DFT (r2SCAN) gives NiRh3B2 (space group Ibam, No. 72) a magnetic moment of 0.00 μB per formula unit.

DFT (r2SCAN) predicts that SrZn2N2 (space group P-3m1, No. 164) has a total magnetic moment per formula unit of 0.00 μB.